Calculated properties

r2SCAN+rVV10, against HSE06's band edges gives Mn on Sb's site in Sb16Se21S3 in P-1 a defect donor level below the conduction band edge of 1.29 eV, an energy of the defect's acceptor level (E_VBM = 0) of 0.44 eV and a distance of the deepest charge transition level from the closer band edge of 0.44 eV.

r2SCAN, against HSE06's band edges gives Sb_Te in ordered SiTe₁.₂₅Se₀.₇₅ in I4̄c2 a defect donor level below the conduction band edge of 1.90 eV, a distance of the deepest charge transition level from the closer band edge of 0.70 eV, an energy of the defect's acceptor level (E_VBM = 0) of 1.47 eV, a classical capture barrier of 2.53 eV and an acceptor-related emission peak energy of 1.31 eV.

r2SCAN, against HSE06's band edges gives Sn on Lu's site in fergusonite LuNbO4 in C2/c a defect donor level below the conduction band edge of 1.63 eV, an energy of the defect's acceptor level (E_VBM = 0) of 3.60 eV, a distance of the deepest charge transition level from the closer band edge of 1.63 eV, a defect emission peak energy of 2.63 eV and a classical capture barrier of 2.07 eV.

r2SCAN+rVV10, against HSE06's band edges predicts that Hᵢ in kesterite-type Cu₂ZnSiTe₄ has a defect donor level below the conduction band edge of 0.94 eV, an energy of the defect's acceptor level (E_VBM = 0) of 0.33 eV, a distance of the deepest charge transition level from the closer band edge of 0.33 eV and a defect formation energy of interstitial hydrogen in the +1 charge state for EF at the top of the valence band of 1.50 eV.

r2SCAN, against HSE06's band edges gives Hᵢ in famatinite In₀.₂₅Ga₀.₇₅As a defect donor level below the conduction band edge of 0.17 eV, an energy of the defect's acceptor level (E_VBM = 0) of 0.82 eV, a distance of the deepest charge transition level from the closer band edge of 0.17 eV and a defect formation energy of interstitial hydrogen in the +1 charge state for EF at the top of the valence band of 1.39 eV.

r2SCAN, against HSE06's band edges predicts that Cu_As in MgAs₂ in I4₁22 has a defect donor level below the conduction band edge of 1.43 eV and a distance of the deepest charge transition level from the closer band edge of 0.05 eV.

r2SCAN, against HSE06's band edges predicts that Ta_W in monoclinic Y₂WO₆ has a defect donor level below the conduction band edge of 3.86 eV, an energy of the defect's acceptor level (E_VBM = 0) of 1.16 eV and a distance of the deepest charge transition level from the closer band edge of 1.16 eV.

r2SCAN+rVV10, against HSE06's band edges gives interstitial Cu in ZrSnO3 in R-3 a defect donor level below the conduction band edge of 1.02 eV, an energy of the defect's acceptor level (E_VBM = 0) of 1.93 eV and a distance of the deepest charge transition level from the closer band edge of 1.02 eV.